{"compound": "zinc dichromate", "space_group": "P21", "method": "r2SCAN with spin–orbit coupling", "electronic band gap at the r2SCAN+SOC level [eV]": 2.69}
{"compound": "Rb2HgSe2", "space_group": "Ibam", "method": "r2SCAN with spin–orbit coupling", "electronic band gap at the r2SCAN+SOC level [eV]": 1.69}
{"compound": "orthorhombic antimony selenide", "method": "r2SCAN with spin–orbit coupling", "electronic band gap at the r2SCAN+SOC level [eV]": 0.45, "experimental value": "band gap 1.2 eV (300 K)"}
{"compound": "BaMgO2", "space_group": "Cmcm", "method": "r2SCAN with spin–orbit coupling", "electronic band gap at the r2SCAN+SOC level [eV]": 3.73}
{"compound": "C18H20N8O2Pd", "space_group": "P-1", "method": "r2SCAN with spin–orbit coupling", "electronic band gap at the r2SCAN+SOC level [eV]": 2.71}
{"compound": "C14H18O12S2Zn", "space_group": "P-1", "method": "r2SCAN with spin–orbit coupling", "electronic band gap at the r2SCAN+SOC level [eV]": 2.69}
{"compound": "Ca2PbI6", "space_group": "R-3m", "method": "r2SCAN with spin–orbit coupling", "electronic band gap at the r2SCAN+SOC level [eV]": 2.05}
{"compound": "Ba3Ga2Sb4", "space_group": "C2/c", "method": "r2SCAN with spin–orbit coupling", "electronic band gap at the r2SCAN+SOC level [eV]": 0.48}
{"compound": "Cs2LiRhH6", "space_group": "P-3m1", "method": "r2SCAN with spin–orbit coupling", "electronic band gap at the r2SCAN+SOC level [eV]": 3.40}
{"compound": "AgSCl", "space_group": "Cm", "method": "r2SCAN with spin–orbit coupling", "electronic band gap at the r2SCAN+SOC level [eV]": 0.30}
{"compound": "CH10AlFN2O6P2", "space_group": "Cmcm", "method": "r2SCAN with spin–orbit coupling", "electronic band gap at the r2SCAN+SOC level [eV]": 6.29}
{"compound": "C6H8Cl4N4Pt", "space_group": "C2/c", "method": "r2SCAN with spin–orbit coupling", "electronic band gap at the r2SCAN+SOC level [eV]": 2.42}